First-principles data

Ti3Pt in Cmcm, with the lattice vectors of Hf3Pt by PET-OMat-S (machine-learned potential) -> B0 51 GPa
VSb4O12 in P1 by r²SCAN+U -> B0 123 GPa
LaY2Pt2AgIn3 in Amm2 by r2SCAN -> B0 92 GPa
Ti2MnFe in Fm-3m by r2SCAN -> B0 57 GPa
BaSrAg2Zn2 in P-3m1 by r2SCAN -> B0 37 GPa
HfMoN in P4/nmm by HSE06 -> B0 276 GPa
CoGe in P-62m by PBEsol -> B0 179 GPa
Zn2CoTeO6 in C2/c by r²SCAN+U -> B0 154 GPa
SrHfS4 in P42/mmc by r²SCAN+rVV10 -> B0 82 GPa
Sc2HfCo2 in C2/c by r2SCAN -> B0 104 GPa
YPd4Ga6 in P-6m2 by r2SCAN -> B0 124 GPa
Cr2ReC in R-3m, nonmagnetic calculation by r2SCAN -> B0 323 GPa
YAgZnGa2 in I-4m2 by r2SCAN -> B0 89 GPa
MgGa6Al3 in P21/m by r2SCAN -> B0 63 GPa
NiCr2V3(PO4)6 in P1 by r²SCAN+U -> B0 157 GPa
Sr2GeO4 in Ama2 by r2SCAN -> B0 78 GPa